formula; space group; functional; result
C26H40O2; P-1; r2SCAN+rVV10; "cell volume V (68 atoms) 528.4 Å³; volume per atom 7.770 Å³"
MoPt7; I4/mmm; DFT-r2SCAN; cell volume V (16 atoms) 244.5 Å³
hexagonal Pt2NiCo; P-6m2; EAM (force field); "cell volume V 100.8 Å³; number of atoms in the cell 8"
cubic Cu5Sc; F-43m; DFT-r2SCAN; cell volume V (Z = 4) 316.6 Å³